crystal; space group; system; method; calculated band gap [eV]
GaS (gallium sulfide); -; 2D sheet; r2SCAN; 2.81
LiCa2SbTe4; No. 139; -; HSE06; 0.00